DFT results

[revPBE] HfSiO4 (Cmmm): volume of the unit cell = 126.5 Å³, number of atoms in the cell = 12
[r²SCAN+D3(BJ)] InBiTe2 (R-3m, No. 166): volume of the conventional unit cell (hexagonal axes, Z = 3) = 392.0 Å³
[PBEsol] NbWMoSi6 (Fmm2, No. 42): volume of the conventional unit cell = 492.8 Å³, number of atoms in the cell = 36
[GFN1-xTB (tight binding)] zinc-blende SiGe: cell volume = 185.1 Å³, number of formula units Z = 4